1. AcB12H12 [P31c]: r²SCAN formation energy relative to the convex hull 0.0 meV per atom, E_coh 4.53 eV atom⁻¹, total density of states (TDOS) at EF 0.18 per eV per atom, γ_band 10.5 mJ/(mol K²), ρ_calc 2.45 g/cm^3, SOC-corrected formation energy -0.295 eV atom⁻¹
2. orthorhombic Sc3ZnAl [Cmcm, No. 63]: r²SCAN formation energy relative to the convex hull 41 meV per atom, E_coh 3.78 eV atom⁻¹, total density of states (TDOS) at EF 0.61 per eV per atom, γ_band 7.15 mJ/(mol K²), ρ_calc 3.73 g/cm^3
3. rhombohedral Pt2Se3 [R-3m, No. 166]: r2SCAN+rVV10 formation energy relative to the convex hull 16 meV per atom, E_coh 4.47 eV atom⁻¹, total density of states (TDOS) at EF 0.24 per eV per atom, γ_band 2.85 mJ/(mol K²), ρ_calc 10.29 g/cm^3, SOC-corrected formation energy -0.392 eV atom⁻¹
4. hexagonal Mn4ZnAlC2 [P-6m2, No. 187]: r²SCAN formation energy relative to the convex hull 11 meV per atom, E_coh 4.29 eV atom⁻¹, total density of states (TDOS) at EF 0.37 per eV per atom, γ_band 6.96 mJ/(mol K²), ρ_calc 6.12 g/cm^3
5. monoclinic Y4AsPTe2 [P2/m, No. 10]: r2SCAN+rVV10 formation energy relative to the convex hull 15 meV per atom, E_coh 5.42 eV atom⁻¹, total density of states (TDOS) at EF 0.38 per eV per atom, γ_band 7.28 mJ/(mol K²), ρ_calc 5.68 g/cm^3, SOC-corrected formation energy -1.794 eV atom⁻¹
6. tetragonal ordered SrMg0.5Zn1.5Sn2 [P-4m2, No. 115]: r²SCAN formation energy relative to the convex hull 7 meV per atom, E_coh 2.71 eV atom⁻¹, total density of states (TDOS) at EF 0.22 per eV per atom, γ_band 2.60 mJ/(mol K²), ρ_calc 5.75 g/cm^3, SOC-corrected formation energy -0.434 eV atom⁻¹
7. hexagonal Hf3PtAu2Zn3 [P-62m, No. 189]: r²SCAN formation energy relative to the convex hull 40 meV per atom, E_coh 4.58 eV atom⁻¹, total density of states (TDOS) at EF 0.57 per eV per atom, γ_band 11.97 mJ/(mol K²), ρ_calc 13.84 g/cm^3, SOC-corrected formation energy -0.605 eV atom⁻¹
8. hexagonal YZr2B6 [P6/mmm, No. 191]: r²SCAN formation energy relative to the convex hull 18 meV per atom, E_coh 6.75 eV atom⁻¹, total density of states (TDOS) at EF 0.17 per eV per atom, γ_band 3.60 mJ/(mol K²), ρ_calc 5.72 g/cm^3